Calculations on Ga3Ge2Ti3Zn (P-62m, #189) (using the Sc3ZnGa3Ge2 cell parameters) with PBEsol+DMFT yield an electronic heat capacity coefficient γ of 22.995 mJ/(mol K²). Calculations on 1T-Se2V (P-3m1, #164) (pressure: 0.5 GPa) with PBEsol+DMFT yield an electronic heat capacity coefficient γ of 11.895 mJ/(mol K²). Calculations on CMn4NZn2 (P-3m1, #164) with r2SCAN meta-GGA yield an energy above hull of 44 meV/atom, a cohesive energy of 3.75 eV/atom, a states at Fermi level of 0.53 per eV per atom, an unenhanced Sommerfeld coefficient of 10.00 mJ/(mol K²) and a density of 6.75 g/cm³. Calculations on CrFe3O16V4 (P2/m, #10) with a learned potential, harmonic, on a structure that the potential relaxed and DFT didn't yield a ratio of the lowest phonon gap's upper edge to its lower (1 if there is no gap) by a learned potential of 1.18, a zero-point energy by a learned potential of 76.4 meV per atom and a vibrational entropy at 298 K by a learned potential of 403 J/(mol K). With r2SCAN+rVV10, we obtain for Tl2ScPaSe4 (P2/m) an energy above hull of 68 meV/atom, a cohesive energy of 4.60 eV/atom, a states at Fermi level of 0.42 per eV per atom, an unenhanced Sommerfeld coefficient of 7.92 mJ/(mol K²), a density of 7.58 g/cm³ and a formation energy with spin-orbit coupling of -1.241 eV/atom. With PBEsol+DMFT, we obtain for S2V (R3m, #160) an electronic heat capacity coefficient γ of 11.361 mJ/(mol K²). Calculations on HfNi2Sc (Amm2, #38) with r2SCAN meta-GGA yield an energy above hull of 15 meV/atom, a cohesive energy of 5.39 eV/atom, a states at Fermi level of 0.57 per eV per atom, an unenhanced Sommerfeld coefficient of 5.36 mJ/(mol K²), a density of 8.80 g/cm³ and a formation energy with spin-orbit coupling of -0.472 eV/atom. Calculations on double perovskite Ca2FeO6Sb with r2SCAN+U yield a vibrational entropy (50 K) of 7 J/(mol K), a vibrational entropy (100 K) of 38 J/(mol K), a vibrational entropy (200 K) of 118 J/(mol K), a vibrational entropy (298 K) of 188 J/(mol K), a vibrational entropy (600 K) of 340 J/(mol K) and a vibrational entropy (1000 K) of 462 J/(mol K). Calculations on Li4MnI6F (F-43m) with r2SCAN+U+rVV10 yield an energy above hull of 132 meV/atom, a states at Fermi level of 0.34 per eV per atom, an unenhanced Sommerfeld coefficient of 9.6 mJ/(mol K²), a density of 3.74 g/cm³ and a formation energy with spin-orbit coupling of -1.287 eV/atom. With r2SCAN+rVV10, we obtain for glassy As26Sb40Se34 (at.%) (remark: a learned potential made the glass) a vibrational entropy at 300 K of 5.28 k_B per atom and a zero-point energy of 22.5 meV/atom. With r2SCAN meta-GGA, we obtain for CaGa3Ru2 (Cmcm, #63) an energy above hull of 21 meV/atom, a cohesive energy of 4.29 eV/atom, a states at Fermi level of 0.46 per eV per atom, an unenhanced Sommerfeld coefficient of 6.48 mJ/(mol K²) and a density of 6.93 g/cm³. Calculations on hollandite Ir4KO8 (I4/m, #87) with r2SCAN meta-GGA yield an energy above hull of 15 meV/atom, a cohesive energy of 5.01 eV/atom, a states at Fermi level of 0.31 per eV per atom, an unenhanced Sommerfeld coefficient of 9.5 mJ/(mol K²), a density of 9.80 g/cm³ and a formation energy with spin-orbit coupling of -1.035 eV/atom.